Calculated properties

Ca1 Cu1 Si1 (space group I4₁md) was studied in r²SCAN, where its DOS at the Fermi level equals 0.34 per eV per atom. Zr5ZnAs3 (space group P63/mcm) was studied in r²SCAN, where its DOS at the Fermi level equals 0.39 per eV per atom. Within r²SCAN, Ca1 Mg4 (space group Immm) is found to have a DOS at the Fermi level of 0.55 per eV per atom. Au1 Ca2 P1 (space group Amm2) was studied in r²SCAN, where its DOS at the Fermi level equals 0.13 per eV per atom. Within r²SCAN, In1 Yb1 Zn1 (space group P6₃/mmc) is found to have a DOS at the Fermi level of 0.68 per eV per atom. Within r²SCAN, Au1 Hf1 In2 (space group P4/mmm) is found to have a DOS at the Fermi level of 0.37 per eV per atom. Cu2 La2 Sn1 (space group Cmmm) was studied in r²SCAN, where its DOS at the Fermi level equals 0.70 per eV per atom. As2 Pd5 Y1 (space group Immm) was studied in r²SCAN, where its DOS at the Fermi level equals 0.54 per eV per atom.